| crystal | symmetry | method | result |
|---|---|---|---|
| LuScAu2O6 | P2/m | DFT-r2SCAN | conventional cell volume (10 atoms) 134.3 Å³ |
| Cs2Li5Sb2 | P-3m1 | r2SCAN+rVV10 | conventional cell volume 286.3 Å³; number of atoms in the cell 9 |
| CaZn2 | Imma | DFT (LDA) | conventional cell volume 226.6 Å³; number of atoms in the cell 12 |
| K2ZnSnSe4 | I-42m | DFT-r2SCAN | conventional cell volume 440.8 Å³; number of atoms in the cell 16 |
| CoIr2Si6 | P-3m1 | DFT-PBE | conventional cell volume (Z = 1) 132.9 Å³; volume per atom 14.77 Å³ |
| PO2 | Cm | DFT-r2SCAN | conventional cell volume 154.0 Å³; number of formula units Z 4 |
| AgZn2Al | Pmm2 | DFT-r2SCAN | conventional cell volume (Z = 1) 61.32 Å³ |
| Ag3BiSe4 | Pc | MACE-MPA-0 (machine-learned potential) | conventional cell volume 468.9 Å³; number of formula units Z 2 |
| Ta7Ir | Im-3m | DFT-r2SCAN | conventional cell volume (16 atoms) 277.3 Å³; volume per atom 17.33 Å³ |
| HfCuSn | P63mc | MACE-MPA-0 (machine-learned potential) | conventional cell volume (Z = 2) 112.0 Å³ |
| Ru2Si | Fm-3m | optB88-vdW | conventional cell volume 179.5 Å³; number of formula units Z 4 |
| brookite TiO2 | Pbca | MACE-MPA-0 (machine-learned potential) | conventional cell volume (Z = 8) 265.8 Å³ |
| HfTiO4 | P-4m2 | SevenNet-l3i5 (machine-learned potential) | conventional cell volume (6 atoms) 64.03 Å³; volume per atom 10.67 Å³ |
| WPt6Ni | P4/mmm | MACE-MPA-0 (machine-learned potential) | conventional cell volume (8 atoms) 120.5 Å³; volume per atom 15.06 Å³ |
| Ti3Mo | Immm | EAM (force field) | conventional cell volume (Z = 2) 136.9 Å³ |
| BiMg2O4 | C2/m | DFT-r2SCAN | conventional cell volume (28 atoms) 360.4 Å³ |
| Al4N2PAs | Amm2 | MS1 | conventional cell volume (16 atoms) 245.2 Å³ |
| BaGa2B2O7 | R32 | TM | conventional cell volume (hexagonal axes, 36 atoms) 566.7 Å³; volume per atom 15.74 Å³ |
| La2B5 | P21/c | DFT-r2SCAN | conventional cell volume (28 atoms) 401.2 Å³; volume per atom 14.33 Å³ |
| Tm(OH)2Cl | P21/m | r2SCAN+rVV10 | conventional cell volume 134.6 Å³; number of formula units Z 2 |
| Sc2Zr3HgB8Bi | P3m1 | DFT-r2SCAN | conventional cell volume (15 atoms) 195.2 Å³ |
| Ti4HfSiN2 | P-6m2 | DFT-HSE06 | conventional cell volume (Z = 1) 107.0 Å³; volume per atom 13.37 Å³ |
| RbKCd2As2 | C2/m | DFT-HSE06 | conventional cell volume (12 atoms) 378.6 Å³; volume per atom 31.55 Å³ |
| Ba2AgB2O6 | C2/m | WC | conventional cell volume 308.4 Å³; number of atoms in the cell 22; volume per atom 14.02 Å³ |